Q: What does r²SCAN give for the (101) surface of cotunnite-type CaH2 in Pnma (ending in CaH over H)?
A: The vertical relaxation of surface hydrogen (negative towards the centre of the slab) is 0.23 Å and the vertical relaxation of surface calcium (negative towards the centre of the slab) is -0.25 Å.

Q: What does HSE give for ordered Hf0.5Ti0.5Zn in #225?
A: The density of states within about 0.2 eV of the Fermi energy is 0.271 states/eV per atom and the mean magnitude of the group velocity on the Fermi surface is 3.522 10⁵ m/s.